Simulation summary

formula & symmetry & theory & result \\
\hline
Cu2CdGeTe4 & I-42m & HSE06 + SOC & undoped a-axis Seebeck coefficient at 300 K -254 uV/K; undoped a-axis Seebeck coefficient at 600 K -154 uV/K; undoped a-axis Seebeck coefficient at 900 K -105 uV/K; Seebeck coefficient Sc of the undoped material at 300 K -144 uV/K; Seebeck coefficient Sc of the undoped material at 600 K -75 uV/K; Seebeck coefficient Sc of the undoped material at 900 K -32 uV/K \\
CoNiSi & Pnma & r²SCAN & r²SCAN fraction of the positive part of CTE(300 K) compensated by modes with γi < 0 0.00 %; mean linear thermal expansion coefficient at 300 K within the full quasi-harmonic approximation (r2SCAN) 10.9 ppm/K; thermal mismatch stress per kelvin on silicon (r2SCAN thermal expansion) 2.73 MPa/K \\